Computed values

According to HSE06+D3, Hg2 S1 (P3121, trigonal) has a computed least direct gap of 1.19 eV, a computed band gap with spin-orbit coupling of 0.98 eV, a density of 9.82 g/cm³ and an energy above competing phases of 47 meV/atom. According to LAK, Li2 P1 Rb1 (Pmmn, orthorhombic) has a computed least direct gap of 1.48 eV. According to HSE06 hybrid DFT, Au1 Sc1 Se2 (R-3m, rhombohedral) has a computed least direct gap of 2.22 eV. At the HSE06 hybrid DFT level, As1 Li1 Se2 Zn3 (Imm2, orthorhombic) shows a computed least direct gap of 1.82 eV, a density of 4.95 g/cm³ and an energy above competing phases of 31 meV/atom.